Calculated properties

Q: What does r2SCAN meta-GGA give for CaY2O [#166]?
A: The total magnetic moment is 0.00 μB/formula unit.

Q: What does r2SCAN meta-GGA give for LaBi2O4Cl [#123]?
A: The total magnetic moment is 0.00 μB/formula unit.

Task: estimate the r²SCAN+rVV10 result for Cs2Ge2O3 [#199].
Answer: total magnetic moment 0.00 μB/formula unit

Task: estimate the r²SCAN+rVV10 result for ScMo2O6 [#14].
Answer: total magnetic moment 0.00 μB/formula unit

Q: What does r²SCAN+rVV10 give for SrLaTe2 [P-3m1]?
A: The total magnetic moment is 0.00 μB/formula unit.

Q: What does r²SCAN0 give for Sc3AlO6 [#148]?
A: The total magnetic moment is 0.00 μB/formula unit.

Task: estimate the AM05 result for cerium hexaboride [#221].
Answer: total magnetic moment 0.6 μB/formula unit

Task: estimate the DFT (PBE) result for MoCoGe [P-62m] (remark: another spin order may be lower).
Answer: total magnetic moment 1.35 μB/formula unit

Q: What does r²SCAN+rVV10 give for ZnCr2ZrSe6 [#141]?
A: The total magnetic moment is 0.00 μB/formula unit.

Q: What does r²SCAN+rVV10 give for NiBTe3 [#139]?
A: The total magnetic moment is 0.00 μB/formula unit.

Task: estimate the DFT (PBEsol) result for ThCr2Si2-type NpCo2Si2.
Answer: total magnetic moment 0.00 μB/formula unit

Q: What does DFT-LDA give for Heusler TiCo2Sn?
A: The total magnetic moment is 1.55 μB/formula unit.